First-principles data

Formula; Symmetry; Functional; Mean Bader charge (La) [e]; Mean Bader charge (Sc) [e]; Mean Bader charge (Sb) [e]
La₃ScSb₂; Immm, #71; r²SCAN+rVV10; 1.01; 0.86; -1.95